DFT results

With HSE06 hybrid DFT, we obtain for tetragonal Sn3O4 [P4_2/mbc] an ε_inf of 4.92, a n of 2.22, a birefringence of 0.041, a sub-bandgap reflectance of 0.143 and an electronic polarizability volume of 15.8 Å³ per formula unit.
Calculations on Ca8In2Bi [C2/m] with r2SCAN meta-GGA yield a total spin moment (SOC included) of 0.39 μB per formula unit.
With HSE06 hybrid DFT, we obtain for a substitutionally disordered alloy of Cu2ZnGe0.375Sn0.625S4 [I-42m] a theoretical E_g bowing factor of 0.10 eV.
Calculations on monoclinic BaIrIn [P2_1/c] with r2SCAN meta-GGA yield a volume per atom of 30 Å3/atom.
Calculations on Dy_Nb in tetragonal DyNbO4 with r2SCAN with HSE06 band edges yield a ZPL of the conduction-band-to-defect transition (initial charge state +2) of 4.09 eV, a relaxation energy for electron capture in charge state +2 of 2.96 eV, an average phonon energy for electron capture in charge state +2 of 35 meV, a S (Huang–Rhys, lower bound) for e⁻ capture at q = +2 of 84.9, a classical activation energy for non-radiative electron capture by a centre of charge +2 of 0.11 eV and a PL band maximum ħω_max for radiative capture of a CBM electron in charge state +2 of 1.14 eV.
Calculations on Hf3Te2(001) (I4/mmm)/NbAu2(11-20) (P6/mmm) with r2SCAN+rVV10 yield an interfacial work of separation of 1.01 J/m2, a shortest film–substrate distance of 2.78 angstrom and a contact potential of -1.05 eV.
Calculations on ZnO [P63mc] with PET-OMat-S (machine-learned potential) (remark: without LO-TO splitting) yield a highest-frequency Γ mode without LO–TO splitting of 522 cm⁻¹.
Calculations on trigonal Mn2RhTe6 [P-31m] with r2SCAN + spin-orbit coupling yield a Rh orbital magnetic moment (spin quantization axis along c) of 0.015 μ_B, an orbital moment μ_L of Mn with magnetisation parallel to [1 −1 0] of 0.049 μ_B and an orbital moment μ_L of Rh with magnetisation parallel to [1 −1 0] of 0.025 μ_B.
Calculations on monoclinic Mn5SnO12 [C2/m] with r2SCAN+U+rVV10 yield a number of 3d electrons per manganese atom in filled states of 4.8, a mean energy of the filled manganese 3d states measured from the valence band edge of -3.82 eV, a number of 5s electrons per tin atom in filled states of 0.6, a mean energy of the filled tin 5s states measured from the valence band edge of -6.22 eV, a number of 5p electrons per tin atom in filled states of 0.8 and a mean energy of the filled tin 5p states measured from the valence band edge of -4.18 eV.
Calculations on Cs2Ga2As2O [C2/m] with r2SCAN+rVV10 yield a minimum Ga–O interatomic distance of 1.87 angstrom, a minimum Ga–As interatomic distance of 2.51 angstrom and a minimum Cs–O interatomic distance of 3.21 angstrom.
With DFT-LDA, we obtain for tetragonal MnGeP2 [I-42d] a formation energy per atom of 0.0 eV atom⁻¹.
In the lab, NaNO2 (Imm2) shows a formation enthalpy of -86.6 kcal/mol (298 K). Calculations on NaNO2 [Imm2] with DFT (PBEsol) yield a formation energy per atom of -0.9 eV atom⁻¹.
With HSE06 hybrid DFT, we obtain for BaRh2GeAs [I4mm] a min. optical phonon freq. at Γ (imag. as negative) of 80.06 cm⁻¹.
With SCAN, we obtain for Ta4Rh3Au [I4/mmm] a DOS near E_F (about ±0.4 eV) of 0.683 states/eV per atom.
With r2SCAN meta-GGA, we obtain for YSb3O9 [P21/m] (at 600 K) a frequency below which phonons contribute 50% of κ_L of 77 cm⁻¹ and a frequency below which phonons contribute 90% of κ_L of 181 cm⁻¹.
Calculations on orthorhombic Sr2ScP2 [Ibam] with HSE06 hybrid DFT yield a magnitude of the largest Sc magnetic moment within atomic spheres of 0.43 μ_B.
With r2SCAN meta-GGA, we obtain for orthorhombic Ba4Pd3Pt [Pmm2] a CIELAB lightness L* of 71, an a* of -1, a CIE 1976 b* coordinate of 3 and a chroma C* of 3.
Calculations on tetragonal BaSr2CaMg4Co4Ga8 [I4/mmm] with r2SCAN+rVV10 yield a DOS near E_F (about ±0.4 eV) of 0.520 states/eV per atom.
With r2SCAN meta-GGA, we obtain for monoclinic Y3Cu2Si4 [C2/m] (remark: metallic, and in good metals electrons carry most of the heat) a bulk modulus divided by modulus of rigidity of 1.43, a speed of sound (longitudinal) of 6.36 km s⁻¹, a transverse speed of sound of 3.82 km s⁻¹, a v_m of 4.23 km s⁻¹, a Debye temperature θ_D of 474 K and a κ_ph,min of 1.1 W/(m K).
Calculations on YZnGa [P63mc] (at 8 GPa) with MS-B86bl yield a theoretical bandgap energy of 0.0 eV.
Calculations on monoclinic TbDy2YN4 [P2/m] with HSE06 hybrid DFT (remark: 4f levels left out) yield a theoretical bandgap energy of 0.9 eV.
Calculations on cubic Mg4La4Li3CdIn4 [P-43m] with PET-OMat-S (machine-learned potential) yield an arithmetic mean of the Voigt and Reuss shear moduli of 21.03 GPa, a Hill-averaged Young's modulus of 54.10 GPa, an elastic stiffness constant C11 of 64.57 GPa, an elastic stiffness constant C12 of 30.99 GPa, an elastic stiffness constant C44 of 24.45 GPa and a Poisson's ratio (Voigt–Reuss–Hill average) of 0.286.
With SevenNet-l3i5 (machine-learned potential), we obtain for monoclinic Ag5InO4 [P2/m] (remark: doubtful: it relaxed to a cell whose proportions differ from the given one's by over 8%) a min. optical phonon freq. at Γ (imag. as negative) of 27.28 cm⁻¹.
With r2SCAN+rVV10, we obtain for monoclinic Na3LiU2Se6 [C2/m] a Drude plasma energy ħΩ_p of 0.43 eV, a root-mean-square Fermi velocity of 1.12 ×10⁵ m/s, a product of resistivity and mean free path of 314 ×10⁻¹⁶ Ω m², a lowest plasma frequency ω_p of 0.11 eV, a maximum Drude plasma frequency of 0.65 eV and a resistivity–mean free path product along the best axis of 148 ×10⁻¹⁶ Ω m².